{"compound": "monoclinic CsCu2AuS2", "space_group": "No. 12", "method": "r2SCAN+rVV10", "cell volume (12 atoms) [Å³]": 320.0, "volume per atom [Å³]": 26.67}
{"compound": "cubic LiTiIrAl", "space_group": "No. 216", "method": "r2SCAN meta-GGA", "cell volume (16 atoms) [Å³]": 224.5}
{"compound": "orthorhombic CdAlSbS", "space_group": "No. 29", "method": "r2SCAN+rVV10", "cell volume [Å³]": 427.2, "number of formula units Z": 4}
{"compound": "LaRu2", "space_group": "P6/mmm", "method": "r2SCAN+SOC", "cell volume (3 atoms) [Å³]": 68.29, "volume per atom [Å³]": 22.76}
{"compound": "triclinic BaSr2MgTe4", "space_group": "No. 2", "method": "SevenNet-l3i5 (machine-learned potential)", "cell volume (16 atoms) [Å³]": 587.4}
{"compound": "cubic Gd3GaO", "space_group": "No. 221", "method": "r2SCAN meta-GGA", "cell volume (5 atoms) [Å³]": 107.5}
{"compound": "AgPbSeF", "space_group": "P4/nmm", "method": "MACE-MPA-0 (machine-learned potential)", "cell volume (Z = 2) [Å³]": 168.6}
{"compound": "monoclinic aluminium monotelluride (AlTe)", "space_group": "No. 12", "method": "DFT-LDA", "cell volume [Å³]": 240.5, "number of formula units Z": 4}